{"compound": "tetragonal zirconium nickel ruthenium antimonide (Zr2NiRuSb2)", "space_group": "I-42d", "method": "HSE06 with spin–orbit coupling", "Seebeck coefficient S (undoped, DOS scattering, 600 K) [uV/K]": -26, "Seebeck coefficient S (undoped, DOS scattering, 900 K) [uV/K]": -195}
{"compound": "monoclinic vanadium arsenide (VAs2)", "space_group": "C2/m", "method": "r2SCAN with spin–orbit coupling", "remark": "The undoped crystal's own electrons and holes change the coefficient by 10 μV/K or more up to 10²¹ per cm³ at 300 K, up to 10²¹ at 600 K and up to 10²¹ at 900 K, and the second set's often at heavier doping and lower temperature too. Those values, of which some even have their sign reversed, hang on the overlap, and on giving electrons and holes the same relaxation time. r2SCAN can close a real gap. HSE06 gives these bands no gap", "Seebeck coefficient S (undoped, DOS scattering, 300 K) [uV/K]": -36, "Seebeck coefficient S (undoped, DOS scattering, 600 K) [uV/K]": -32, "Seebeck coefficient S (undoped, DOS scattering, 900 K) [uV/K]": -20}
{"compound": "tetragonal silver palladium fluoride (Ag2PdF6)", "space_group": "P4_2/mnm", "method": "r2SCAN with spin–orbit coupling", "remark": "The undoped crystal's own electrons and holes change the coefficient by 10 μV/K or more up to 10¹⁸ per cm³ at 600 K and up to 10²⁰ at 900 K, and the second set's often at heavier doping and lower temperature too. Those values, of which some even have their sign reversed, hang on the gap, and on giving electrons and holes the same relaxation time. r2SCAN usually makes a gap too narrow; The holes are so heavy that they may hop rather than move in bands, which the calculation assumes", "Seebeck coefficient S (undoped, DOS scattering, 600 K) [uV/K]": -851, "Seebeck coefficient S (undoped, DOS scattering, 900 K) [uV/K]": -568}
{"compound": "YGaI", "space_group": "P-3m1", "method": "r2SCAN with spin–orbit coupling", "remark": "The undoped crystal's own electrons and holes change the coefficient by 10 μV/K or more up to 10²¹ per cm³ at 300 K, up to 10²¹ at 600 K and up to 10²¹ at 900 K, and the second set's often at heavier doping and lower temperature too. Those values, of which some even have their sign reversed, hang on the overlap, and on giving electrons and holes the same relaxation time. r2SCAN can close a real gap. HSE06 gives these bands no gap", "Seebeck coefficient S (undoped, DOS scattering, 300 K) [uV/K]": -54, "Seebeck coefficient S (undoped, DOS scattering, 600 K) [uV/K]": -74, "Seebeck coefficient S (undoped, DOS scattering, 900 K) [uV/K]": -83}
{"compound": "tetragonal Cd4Te2SeS", "space_group": "I-42m", "method": "HSE06 with spin–orbit coupling", "Seebeck coefficient S (undoped, DOS scattering, 600 K) [uV/K]": -973, "Seebeck coefficient S (undoped, DOS scattering, 900 K) [uV/K]": -660}
{"compound": "monoclinic Sn2Cd2Sb3As", "space_group": "C2", "method": "HSE06 with spin–orbit coupling", "Seebeck coefficient S (undoped, DOS scattering, 300 K) [uV/K]": -91, "Seebeck coefficient S (undoped, DOS scattering, 600 K) [uV/K]": -54, "Seebeck coefficient S (undoped, DOS scattering, 900 K) [uV/K]": -41}
{"compound": "tetragonal TaZn2LaBa2O8", "space_group": "P4/mmm", "method": "r2SCAN with spin–orbit coupling", "remark": "The undoped crystal's own electrons and holes change the coefficient by 10 μV/K or more up to 10¹⁸ per cm³ at 300 K, up to 10¹⁹ at 600 K and up to 10²⁰ at 900 K, and the second set's often at heavier doping and lower temperature too. Those values, of which some even have their sign reversed, hang on the gap, and on giving electrons and holes the same relaxation time. r2SCAN usually makes a gap too narrow. HSE06 gives these bands a gap of 1.27 eV", "Seebeck coefficient S (undoped, DOS scattering, 300 K) [uV/K]": -318, "Seebeck coefficient S (undoped, DOS scattering, 600 K) [uV/K]": -220, "Seebeck coefficient S (undoped, DOS scattering, 900 K) [uV/K]": -177}
{"compound": "tetragonal Nb2CuSrO6F", "space_group": "I-4m2", "method": "HSE06 with spin–orbit coupling", "Seebeck coefficient S (undoped, DOS scattering, 900 K) [uV/K]": -766}